First-principles data

Calculations on Ti5Ga2C3 (R-3m) with PBEsol+DMFT yield a linear specific heat coefficient γ of 8.10 mJ/(mol K²).
Calculations on Nb2GaCl6 (C2/m) with PBEsol+DMFT yield a linear specific heat coefficient γ of 1.782 mJ/(mol K²).
Calculations on NbCo3 (Fmmm, orthorhombic) with PBEsol+DMFT yield a linear specific heat coefficient γ of 32.704 mJ/(mol K²).
Calculations on Ru2Co11NiZn2 (I4/mmm, tetragonal) (-1% (001) biaxial strain) with PBEsol+DMFT yield a linear specific heat coefficient γ of 128.58 mJ/(mol K²).
With PBEsol+DMFT, we obtain for ScHfMo4 (F-43m, cubic) a linear specific heat coefficient γ of 11.922 mJ/(mol K²).
With PBEsol+DMFT, we obtain for Co2Ni2In2BiSb (Pm, monoclinic) (SL with (m, n) = (1, 1)) a linear specific heat coefficient γ of 15.624 mJ/(mol K²).
With PBEsol+DMFT, we obtain for Sc2RuZn2 (I4/mmm, tetragonal) a linear specific heat coefficient γ of 3.535 mJ/(mol K²).
With PBEsol+DMFT, we obtain for SrCa2LaNi (P4/mmm) a linear specific heat coefficient γ of 7.195 mJ/(mol K²).
With PBEsol+DMFT, we obtain for Mo3MnIn2C2 (P3m1, trigonal) a linear specific heat coefficient γ of 34.632 mJ/(mol K²).
With PBEsol+DMFT, we obtain for Ti5Cu3 (P-4m2, tetragonal) a linear specific heat coefficient γ of 42.400 mJ/(mol K²).
With PBEsol+DMFT, we obtain for corundum vanadium sesquioxide (V2O3) (+2% (11-20) biaxial strain) a linear specific heat coefficient γ of 51.60 mJ/(mol K²).
With PBEsol+DMFT, we obtain for VHf3S4Te4 (P3m1, trigonal) a linear specific heat coefficient γ of 20.89 mJ/(mol K²).
Calculations on Sc3Co2Ga (P4/mmm) (-3.6% uniaxial strain along [001], other dimensions held) with PBEsol+DMFT yield a linear specific heat coefficient γ of 16.440 mJ/(mol K²).
Calculations on VFeCoGa (F-43m, cubic) with PBEsol+DMFT yield a linear specific heat coefficient γ of 26.804 mJ/(mol K²).
With PBEsol+DMFT, we obtain for CuAl2-type Ta2Ni a linear specific heat coefficient γ of 7.839 mJ/(mol K²).
With PBEsol+DMFT, we obtain for Ti2ZnO(001) (Cmcm, orthorhombic) (thickness t = 6.2 Å) a linear specific heat coefficient γ of 9.948 mJ/(mol K²).